## Cd₄HgSTe₄ (R3m)
PET-MAD-S 1.6+D3(BJ) (machine-learned potential) results
volume of the unit cell (hexagonal axes): 976.7 Å³
number of formula units Z: 3

## Sc₄FeGa₃ (P4/mmm)
r²SCAN results
unit cell volume: 141.4 Å³
number of formula units Z: 1

## SnSiGe2 (P-4m2)
GGA-PBEsol results
cell volume: 100.7 Å³
number of atoms in the cell: 4

## Ta₃S₂ (Aem2)
r²SCAN results
unit cell volume (40 atoms): 733.2 Å³

## Ga3B3N4As2 (Amm2)
r2SCAN+D3(BJ) results
conventional cell volume (Z = 2): 336.1 Å³
volume per atom: 14.00 Å³

## Li₄Ni₃Fe₄O₁₁ (I4mm)
r2SCAN+U results
volume of the unit cell (44 atoms): 388.1 Å³

## Be₂Zn₅S₇ (R3m)
HSE06 results
volume of the conventional unit cell (hexagonal axes): 770.5 Å³
number of formula units Z: 3

## Mo₂S₃Se (P3m1)
PBE+D3(BJ) results
unit-cell volume (6 atoms): 107.1 Å³
volume per atom: 17.84 Å³

## Hf2Zr2S5Te3 (Pm)
rev-vdW-DF2 results
cell volume: 306.6 Å³
number of formula units Z: 1

## Ga₂Si₂O₇ (C2/m)
TM results
unit cell volume (22 atoms): 230.8 Å³

## Ag₂Au₅Al (Pbam)
r²SCAN results
unit cell volume: 275.0 Å³
number of formula units Z: 2
volume per atom: 17.19 Å³

## NbMo3Se6Te2 (P3m1)
rev-vdW-DF2 results
volume of the unit cell (12 atoms): 263.6 Å³

## Cu3Au-type PtCu₃
GGA-PBEsol results
conventional cell volume: 49.29 Å³
number of atoms in the cell: 4
volume per atom: 12.32 Å³

## MgCd₂ZnSe₄ (Cm)
GGA-PBEsol results
cell volume: 418.3 Å³
number of atoms in the cell: 16

## PbSiCSn (R3m)
LDA results
unit cell volume (hexagonal axes, Z = 3): 225.2 Å³
volume per atom: 18.77 Å³

## BeCd₃Se₄ (R3m)
r²SCAN results
volume of the conventional unit cell (hexagonal axes): 620.7 Å³
number of formula units Z: 3
volume per atom: 25.86 Å³